Simulation summary

Calculations on orthorhombic ordered Zr0.5Ti0.5MoSi2 (Pmm2) with PBE yield a unit cell volume of 126.2 Å³ and a number of atoms in the cell of 8.

Calculations on cubic Cu8Ni8Ca6Si7H (Fm-3m) with r²SCAN yield a conventional cell volume of 1652 Å³ and a number of formula units Z of 4.

Calculations on monoclinic InFe2Y2 (P2/m) with HSEsol yield a cell volume V of 99.77 Å³ and a number of atoms in the cell of 5.

With HSE06, we obtain for monoclinic Ga2InBPN3 (Cm) a unit cell volume (Z = 2) of 200.8 Å³.

Calculations on fluorite-type PtAl2 (Fm-3m) with EAM (force field) yield a conventional cell volume (Z = 4) of 202.7 Å³ and a volume per atom of 16.89 Å³.

With PBEsol, we obtain for cubic BAs a conventional cell volume of 109.2 Å³, a number of atoms in the cell of 8 and a volume per atom of 13.66 Å³.

With PBEsol, we obtain for tetragonal NpS2 (P4/nmm) a unit cell volume (Z = 2) of 110.3 Å³ and a volume per atom of 18.38 Å³.

With r²SCAN, we obtain for cubic ZnCuRhHf (F-43m) a volume of the conventional unit cell of 239.8 Å³, a number of atoms in the cell of 16 and a volume per atom of 14.99 Å³.